DFT results

* CaIn2Rh [Cmcm]: r2SCAN volume of the conventional unit cell (16 atoms) 355.2 Å³, volume per atom 22.20 Å³
* Cd5MgSSe5 [P3m1]: r2SCAN volume of the conventional unit cell (Z = 1) 334.3 Å³, volume per atom 27.86 Å³
* Ca2Pb3SnSb2 [P-4m2]: PET-OMAD-S (machine-learned potential) volume of the conventional unit cell (8 atoms) 220.8 Å³
* Li2RhInO4 [P-3m1]: AM05 volume of the conventional unit cell (8 atoms) 101.9 Å³, volume per atom 12.74 Å³